DFT-r2SCAN run on Ti3N2Cl2 (space group R-3m) finished: unit cell volume (hexagonal axes, Z = 3) = 292.9 Å³, volume per atom = 13.95 Å³
DFT-HSE06 run on Ru3Pt2Ni (space group P3m1) finished: volume of the conventional unit cell (6 atoms) = 81.15 Å³